First-principles data

Q: What does r²SCAN+rVV10 give for PbSnF6 (R-3)?
A: The density is 6.95 g/cm³, the energy above competing phases is -50 meV/atom and the cohesive energy is 4.22 eV/atom.

Task: estimate the GGA-PBE result for Cs3LuBr6 (R-3c, no. 167).
Answer: density 3.75 g/cm³, energy above competing phases -20 meV/atom and cohesive energy 3.34 eV/atom

Task: estimate the r²SCAN result for BeHI (Pna21).
Answer: density 3.75 g/cm³, energy above competing phases 51 meV/atom and cohesive energy 2.80 eV/atom

Q: What does r²SCAN+rVV10 give for iridium ditelluride (P-3m1, no. 164)?
A: The density is 10.17 g/cm³, the energy above competing phases is 37 meV/atom, the cohesive energy is 4.51 eV/atom and the states at Fermi level is 0.57 per eV per atom.
Experimentally, it has a density of 10.3 g/cm³ (X-ray density).